DFT results

Mo$_{2}$O$_{11}$P$_{2}$ (space group P2$_{1}$/m) by r2SCAN shifted to the HSE06 gap -> refractive index extrapolated to infinite wavelength 1.95, high-frequency dielectric constant ε$_{∞}$ 3.82, refractive index at a wavelength of 589 nm 2.03, optical birefringence (λ → ∞) 0.109, birefringence Δn at 589 nm 0.099, Abbe number 15